We ran DFT-r2SCAN on sternbergite (AgFe2S3) (Cmce) and found that its bulk over shear modulus is 3.01, its longitudinal sound speed is 3.65 km/s, its transverse sound speed is 1.75 km/s, its mean sound speed is 1.97 km/s, its Debye temperature is 214 K and its minimum lattice thermal conductivity is 0.53 W/(m K). We ran DFT-r2SCAN on PtNd$_{2}$BaO$_{5}$ (P4/mbm, tetragonal) and found that its powder d is 0.00 pm/V and its largest d with pump and harmonic polarised alike is 0.00 pm/V. We ran DFT-r2SCAN on Rb2LiLa(BO3)2 (P21/c) (at 300 K) and found that its lattice thermal conductivity is 0.97 W/(m K), its isotopically pure lattice thermal conductivity is 0.98 W/(m K), its lattice thermal conductivity in 100 nm grains is 0.87 W/(m K), its lattice thermal diffusivity is 0.50 mm²/s and its isochoric heat capacity is 1.94 MJ/(m³ K). When NiV4S8 (P-1) is calculated with DFT-HSE06, the computed band gap is 0.72 eV.